Calculated properties

GFN1-xTB (tight binding) predicts that Cu4Br3Cl (P-43m) has a volume of the unit cell of 188.1 Å³, a number of formula units Z of 1 and a volume per atom of 23.51 Å³.

rev-vdW-DF2 predicts that Ge₂AsF (Pmn2₁, no. 31) has a volume of the unit cell (8 atoms) of 165.0 Å³.

r2SCAN+rVV10 gives K₁₀Sn(PO₄)₄ (P1, no. 1) a volume of the unit cell of 514.9 Å³, a number of atoms in the cell of 31 and a volume per atom of 16.61 Å³.

DFT (PBEsol) predicts that BeCu₂GeTe₃Se (P1, no. 1) has a volume of the unit cell of 189.2 Å³ and a number of atoms in the cell of 8.

PET-MAD-S 1.6 (machine-learned potential) gives In₃GaNSb₃ (Pmm2, no. 25) a volume of the unit cell of 220.4 Å³ and a number of formula units Z of 1.

HSE06 hybrid DFT predicts that LiLuS2 (I41/amd) has a volume of the unit cell of 312.7 Å³, a number of atoms in the cell of 16 and a volume per atom of 19.54 Å³.

HSE06 hybrid DFT gives Ti₂SiO₆ (C222, no. 21) a volume of the unit cell (18 atoms) of 314.8 Å³.

r2SCAN meta-GGA gives NaLi₃MnN₃ (R3̄, no. 148) a volume of the unit cell (hexagonal axes) of 518.9 Å³ and a number of formula units Z of 6.